DFT results

Rb2AuPO4 in Cc / r2SCAN / density ρ 4.65 g/cm3 / cohesive energy (E_coh) 4.36 eV/atom
I4/mmm HfH2(101) on P63/mmc AuSn(10-10) / r²SCAN+rVV10 / work of separation 1.79 J m⁻² / shortest film–substrate distance 2.53 Å / work function difference (film minus the substrate) -0.605 eV
chalcopyrite ZnGeSb2 / HSE06 / calculated VBM–CBM gap 0.6 eV
KMnFe2Br8 in P1 / r²SCAN+U+rVV10 shifted to the HSE06 gap / long-wavelength limit of the optical refractive index n∞ 1.94 / ε_inf 3.78 / n at 589 nm 2.12 / long-wavelength Δn 0.034 / birefringence at 589 nm 0.134 / direct absorption onset at α = 1 μm⁻¹ 1.72 eV
Ca3VN3 in Cmcm, Si on N's site, site 8g at 0.19 0.62 0.25 / r²SCAN with HSE06 band edges / number of unpaired electrons per defect of charge +1 2 / number of unpaired electrons per defect of charge 0 1 / number of unpaired electrons per defect of charge -1 0.00
Hf3Pd4P3(001) surface in Pnma / r2SCAN (remark: on (001), S next to Pd, H to Hf and Pd) / EFS(H2S dissociation, adjacent fragments, r²SCAN) -2.11 eV
Hg2TiTeS in P-3m1 / r2SCAN / magnetization M 0.0 μB per atom
Cu5AuZn4 in P4/mmm / r2SCAN / density of states at the Fermi level with spin-orbit coupling 0.25 per eV per atom